Cs2TaCl6 (Fm-3m); PET-OMat-S (machine-learned potential); volume of the unit cell: 1204 Å³; number of atoms in the cell: 36